Simulation summary

* BeSi₂O₅ [No. 13]: r²SCAN cell volume per atom 11.6 Å3/atom
* Pt₅ZnSi [No. 123]: r²SCAN cell volume per atom 15.2 Å3/atom